Simulation summary

| compound | method | remark | result |
|---|---|---|---|
| F-43m CdSe(110) on F-43m AlAs(100) | r²SCAN+rVV10 | - | work of separation 0.96 J/m²; shortest distance across 2.44 Å; interface dipole -0.83 eV |
| PbTe(100) deposited on InGaSb2(100) [zincblende (110)] | r²SCAN+rVV10 | - | work of separation 0.37 J/m²; shortest distance across 2.84 Å |
| Fd-3m YRh2(110) on F-43m ZnS(110) | r²SCAN+rVV10 | this method failed a lab check: work of separation | work of separation 1.86 J/m² |
| WSe2(0001) deposited on SnO2(101) | r²SCAN+rVV10 | - | work of separation 0.472 J/m²; shortest distance across 2.95 Å; interface dipole -0.742 eV |
| Se(10-10) deposited on CuInS2(110), lattice match 3 | r²SCAN+rVV10 | - | work of separation 0.225 J/m²; shortest distance across 2.61 Å; interface dipole -0.582 eV |
| Ti3AlN(110) deposited on Sc2Te3(001) | r²SCAN+rVV10 | this method failed a lab check: work of separation | work of separation 2.33 J/m² |
| Pt(111) deposited on AlInN2(010) [wurtzite (10-10)] | r²SCAN+rVV10 | this method failed a lab check: work of separation | work of separation 2.77 J/m² |
| Al4CO4(110) deposited on cubic ZnS(110) | r²SCAN+rVV10 | - | work of separation 0.61 J/m²; shortest distance across 1.97 Å; interface dipole 0.41 eV |
| ZnO(11-20) deposited on Bi2TeO6(010), lattice match 2 | r²SCAN+rVV10 | - | work of separation 1.77 J/m²; shortest distance across 1.93 Å; interface dipole -1.31 eV |
| Ni3Se2(10-11) deposited on hexagonal CdS(10-10) | r²SCAN+rVV10 | this method failed a lab check: work of separation | work of separation 0.80 J/m² |
| Hf2Ge(211) deposited on RbDyS2(0001) | r²SCAN+rVV10 | this method failed a lab check: work of separation | work of separation 0.295 J/m² |
| Fm-3m Co2MnSi(111) on Fddd RuAl2(001) | r²SCAN+rVV10 | this method failed a lab check: work of separation | work of separation 3.13 J/m² |
| Li(110) deposited on ScAl3N4(010) [wurtzite (11-20)] | r²SCAN+rVV10 | this method failed a lab check: work of separation | work of separation 1.42 J/m² |
| Fm-3m YB12(111) on Fm-3m Rh(111) | r²SCAN+rVV10 | - | work of separation 5.92 J/m²; shortest distance across 2.14 Å; contact potential 0.65 eV |
| I-42d ZnGeP2(110) on F-43m GaP(110) | r²SCAN+rVV10 | - | work of separation 2.04 J/m²; shortest distance across 2.33 Å; interface dipole 0.0729 eV |
| F-43m CdSe(111)A on R-3 NiTiO3(0001) | r²SCAN+rVV10 | - | work of separation 0.880 J/m²; shortest distance across 2.34 Å; interface dipole 0.0575 eV |